| Compound | Space group | System | Theory | Remark | Result |
|---|---|---|---|---|---|
| CuNaSc2Se4 | Cmcm, no. 63 | - | r2SCAN | - | electrons per atom (filled shells, Cu 3d) 9.7; band centre from the valence band top (filled shells, Cu 3d) -2.33 eV; electrons per atom (filled shells, Sc 3d) 1.7; electrons per atom (filled shells, Se 4p) 4.9; band centre from the valence band top (filled shells, Se 4p) -3.05 eV |
| AlCa2FO9Si2Ti | P-1, no. 2 | - | r2SCAN | - | energy above hull 3 meV/atom; cohesive energy 6.39 eV/atom; density 3.49 g/cm³ |
| ClLaNb2O7Rb2 | P4/mmm, no. 123 | - | r2SCAN with spin–orbit coupling | - | r2SCAN gap with the coupling 2.06 eV |
| Ac5Nb2O12 | C2/m, no. 12 | - | r2SCAN | - | electron density of states mass 7.0 m_e; effective density of conduction states at 300 K 4.6e+20 per cm³; distance to the next conduction band of its spin 0.28 eV; hole mass 15 m_e; hole density of states mass 10 m_e; effective density of valence states at 300 K 8.2e+20 per cm³ |
| CuHfIr | Imma, no. 74 | (0 1 1) surface plane | r2SCAN | - | surface energy 2.18 J/m2 |
| Cs5BiMo4O16 | C2/c | - | r2SCAN shifted to the HSE06 gap with spin–orbit coupling | - | onset of direct absorption at 1 per μm 4.44 eV; calculated onset above band gap 0.01 eV; onset of direct absorption at 10 per μm 4.51 eV; direct absorption at 589 nm 0.00 per μm; efficiency of an ideal solar cell 0.5 μm thick by direct absorption 0.0 % |
| Co5Ti6 | Cmmm, no. 65 | - | r2SCAN | - | mean Bader charge (Ti) 1.26 e; mean Bader charge (Co) -1.51 e |
| film of rhombohedral Pt3Te4(0001) on hexagonal In2Se3(10-10) | - | - | r2SCAN+rVV10 | this method failed a lab check: work of separation | work of separation 0.29 J/m² |